AgCoB in P4/nmm by r2SCAN meta-GGA => volume of the unit cell (6 atoms) 68.17 Å³, volume per atom 11.36 Å³
A15 Mo3Si in Pm-3n by PET-OMAD-S (machine-learned potential) => volume of the unit cell (8 atoms) 114.8 Å³
NaMg2TcN4 in Pmn2_1 by r2SCAN meta-GGA => volume of the unit cell (16 atoms) 216.3 Å³
BaCuAlSi2 in I-4m2 by HISS => volume of the unit cell 197.2 Å³, number of formula units Z 2, volume per atom 19.72 Å³
Mo2Zn3Ga in P6_3/mmc by r2SCAN meta-GGA => volume of the unit cell 166.3 Å³, number of atoms in the cell 12
CdHg4SeTe4 in R3m by r2SCAN+D3(BJ) => volume of the unit cell (hexagonal axes) 1008 Å³, number of atoms in the cell 30
Ti4NbW3Cu4 in P-1 by MACE-MPA-0 (machine-learned potential) => volume of the unit cell 361.8 Å³, number of formula units Z 2
CdBiS2Br in C2/m by DFT (PBEsol) => volume of the unit cell 486.3 Å³, number of formula units Z 4
K2AgCuF6 in Fm-3m by r2SCAN+U => volume of the unit cell 584.8 Å³, number of atoms in the cell 40
Al2PAs in R3m by PET-OMAD-S (machine-learned potential) => volume of the unit cell (hexagonal axes) 519.3 Å³, number of formula units Z 6
Ag4Bi2O5 in Pnna by r2SCAN+rVV10 => volume of the unit cell (44 atoms) 722.9 Å³, volume per atom 16.43 Å³
ordered In0.5Ga0.5Se in R3m by MACE-MPA-0+D3(BJ) (machine-learned potential) => volume of the unit cell (hexagonal axes) 325.1 Å³, number of atoms in the cell 12
ZnHg3Cd4Te8 in C2 by PET-OMat-S (machine-learned potential) => volume of the unit cell (32 atoms) 1141 Å³
Cd4SnS3Te2 in I4mm by r2SCAN meta-GGA => volume of the unit cell (20 atoms) 493.6 Å³
cubic SrF2 in Fm-3m by r2SCAN meta-GGA => volume of the unit cell 194.2 Å³, number of formula units Z 4
Ba2ZrSnO6 in Fm-3m by DFT (PBEsol) => volume of the unit cell 572.0 Å³, number of atoms in the cell 40
Ag2S3 in Fdd2 by DFT (PBEsol) => volume of the unit cell (40 atoms) 788.6 Å³
WMo2TaTe8 in Pm by PBE+D3(BJ) => volume of the unit cell 291.6 Å³, number of formula units Z 1
Y2In3N5 in Immm by DFT (PBE) => volume of the unit cell (Z = 2) 278.5 Å³, volume per atom 13.92 Å³
ZnAg in P4/nmm by PET-MAD-S 1.6 (machine-learned potential) => volume of the unit cell 62.69 Å³, number of atoms in the cell 4
LiIrS2 in R-3m by r2SCAN+D3(BJ) => volume of the unit cell (hexagonal axes) 188.1 Å³, number of atoms in the cell 12
CaMgAl3 in I-4m2 by r2SCAN meta-GGA => volume of the unit cell (10 atoms) 222.5 Å³
wurtzite CdSe in P63mc by SCAN => volume of the unit cell 114.7 Å³, number of atoms in the cell 4
Ti5TaC5 in C2/m by r2SCAN meta-GGA => volume of the unit cell (22 atoms) 247.3 Å³, volume per atom 11.24 Å³